With r²SCAN with HSE06 band edges, we obtain for Ge substituting for Si in Ir₃Si₅ (P2₁/c) (Wyck. 4e, frac. coords 0.45 0.22 0.31, defect's lowest-energy growth limit) a formation energy for EF in the middle of the band gap of 0.02 eV.
With r²SCAN with HSE06 band edges, we obtain for H in an interstitial position in tetragonal lanthanum oxyfluoride (P4/nmm) (growth conditions giving the lowest defect formation energy) a formation energy for EF in the middle of the band gap of 1.76 eV.
With r²SCAN with HSE06 band edges, we obtain for Mg substituting for Ga in Sr₂GaGeN (P2₁/m) (growth conditions giving the lowest defect formation energy) (remark: further charges may be stable) a formation energy for EF in the middle of the band gap of 0.72 eV.
With r²SCAN+rVV10 with HSE06 band edges, we obtain for antisite As on the In sublattice in In₂AlAs₃ (I-4m2) (growth conditions giving the lowest defect formation energy) a formation energy for EF in the middle of the band gap of 1.24 eV.
Calculations on Ho substituting for Pd in BaPdTeO₆ (P312) (atomic chemical potentials pinned by the products of host decomposition) with r²SCAN with HSE06 band edges (remark: further charges may be stable) yield a formation energy for EF in the middle of the band gap of 1.58 eV.
With r²SCAN+rVV10 with HSE06 band edges, we obtain for a missing Bi atom in Bi₂GeTe₄ (R-3m) (growth conditions giving the lowest defect formation energy) (remark: further charges may be stable) a formation energy for EF in the middle of the band gap of 0.27 eV.
With r²SCAN with HSE06 band edges, we obtain for K on Ba's site in double perovskite Ba2YSbO6 (Fm-3m) (in the growth that favours it most) (remark: further charges may be stable) a formation energy for EF in the middle of the band gap of -1.07 eV.
Calculations on La vacancy in hexagonal La2O3 (P-3m1) (in the growth that favours it most) with r²SCAN with HSE06 band edges (remark: further charges may be stable) yield a formation energy for EF in the middle of the band gap of 0.82 eV.
With r²SCAN with HSE06 band edges, we obtain for P substituting for Si in X1 phase yttrium monosilicate (growth conditions giving the lowest defect formation energy) (remark: further charges may be stable) a formation energy for EF in the middle of the band gap of -0.45 eV.
Calculations on Mg substituting for Lu in LuY₃O₆ (C2) (4c site (0.25, 0.28, 0.22), most favorable growth conditions for this defect) with r²SCAN with HSE06 band edges yield a formation energy for EF in the middle of the band gap of 0.62 eV.
With r²SCAN with HSE06 band edges, we obtain for N substituting for O in alpha-gallia (R-3c) (growth conditions giving the lowest defect formation energy) a formation energy for EF in the middle of the band gap of 2.65 eV.
Calculations on As substituting for S in TlSbP₂S₆ (P2₁) (2a site (0.17, 0.41, 0.52), most favorable growth conditions for the defect) with r²SCAN+rVV10 with HSE06 band edges yield a formation energy for EF in the middle of the band gap of 0.33 eV.
Calculations on interstitial O in alpha-bismuth tetratitanate (growth conditions giving the lowest defect formation energy) with r²SCAN with HSE06 band edges yield a formation energy for EF in the middle of the band gap of 1.78 eV.
With r²SCAN+rVV10 with HSE06 band edges, we obtain for a missing Sn atom in ZrSnS₃ (Pnma) (growth conditions giving the lowest defect formation energy) (remark: further charges may be stable) a formation energy for EF in the middle of the band gap of 1.24 eV.
Calculations on a missing Ag atom in CaAcAgTe₃ (P2₁/m) (growth conditions giving the lowest defect formation energy) with r²SCAN+rVV10 with HSE06 band edges (remark: further charges may be stable) yield a formation energy for EF in the middle of the band gap of 0.51 eV.
With r²SCAN with HSE06 band edges, we obtain for Mg substituting for Al in barium aluminum niobate (Fm-3m) (growth conditions giving the lowest defect formation energy) (remark: further charges may be stable) a formation energy for EF in the middle of the band gap of 0.00 eV.
With r²SCAN with HSE06 band edges, we obtain for Al substituting for Si in La₃AgSiS₇ (P6₃) (growth conditions giving the lowest defect formation energy) a formation energy for EF in the middle of the band gap of -0.22 eV.
Calculations on Ti substituting for Ta in Ba₂LaTaO₆ (C2/m) (growth conditions giving the lowest defect formation energy) with r²SCAN with HSE06 band edges yield a formation energy for EF in the middle of the band gap of 0.13 eV.
Calculations on interstitial O in ordered Hf₀.₅Ti₀.₅O₂ (P2/c) (growth conditions giving the lowest defect formation energy) with r²SCAN with HSE06 band edges (remark: further charges may be stable) yield a formation energy for EF in the middle of the band gap of 2.54 eV.
Calculations on Li substituting for Ag in silver cobalt oxide (P6₃/mmc) (2a site (0, 0, 0), most favorable growth conditions for the defect) with r²SCAN with HSE06 band edges yield a formation energy for EF in the middle of the band gap of 1.32 eV.
With r²SCAN with HSE06 band edges, we obtain for Zr substituting for Sc in scandium(III) selenide (C2/m) (Wyckoff position 4g (0, 0.33, 0), chemical potential limit giving the lowest defect formation energy) a formation energy for EF in the middle of the band gap of -0.38 eV.
Calculations on N substituting for S in Li₂CdSnS₄ (Pmn2₁) (2a site (0, 0.68, 0.63), most favorable growth conditions for the defect) with r²SCAN with HSE06 band edges yield a formation energy for EF in the middle of the band gap of 3.32 eV.
Calculations on Sn substituting for Bi in rhombohedral silver bismuth selenide (growth conditions giving the lowest defect formation energy) with r²SCAN with HSE06 band edges (remark: further charges may be stable) yield a formation energy for EF in the middle of the band gap of 0.39 eV.
Calculations on H in an interstitial position in CsAsSe₂ (Pbca) (growth conditions giving the lowest defect formation energy) with r²SCAN+rVV10 with HSE06 band edges (remark: further charges may be stable) yield a formation energy for EF in the middle of the band gap of 1.40 eV.